YAlSe3 (Pm) by r²SCAN+rVV10 => hull distance 30 meV/atom, cohesive energy (E_coh) 4.80 eV atom⁻¹, mass per unit volume 4.27 g/cc
tantalum oxide dichloride (C2/m, monoclinic) by r²SCAN+rVV10 => hull distance 0.0 meV/atom, cohesive energy (E_coh) 5.61 eV atom⁻¹, mass per unit volume 5.59 g/cc, formation enthalpy with spin-orbit coupling -2.155 eV atom⁻¹; vs measured: TaOCl2 (phase not stated): formation enthalpy = -188 kcal/mol, or -2.038 eV/atom (298 K)
LaB2O4Cl (P-1, triclinic) by r²SCAN => hull distance 0.0 meV/atom, cohesive energy (E_coh) 6.58 eV atom⁻¹, mass per unit volume 3.98 g/cc
CrB2O4 (C2/c, monoclinic) by r²SCAN+U => hull distance 70 meV/atom, mass per unit volume 3.92 g/cc
vanadium disulfide (Fmm2, orthorhombic) by r²SCAN+rVV10 => hull distance 18 meV/atom, cohesive energy (E_coh) 4.74 eV atom⁻¹, mass per unit volume 3.56 g/cc
Pr3(BO3)2Cl3 (P63/m) by r²SCAN (remark: 4f levels left out) => hull distance 3 meV/atom, mass per unit volume 5.04 g/cc
Tl3Er2YS6 (C2/m, monoclinic) by r²SCAN+rVV10 (remark: 4f levels left out) => hull distance 0.0 meV/atom, mass per unit volume 6.71 g/cc, formation enthalpy with spin-orbit coupling -1.704 eV atom⁻¹
C10H14CdN8O2 (P-1, triclinic) by r²SCAN+rVV10 => hull distance 215 meV/atom, cohesive energy (E_coh) 4.57 eV atom⁻¹, mass per unit volume 1.85 g/cc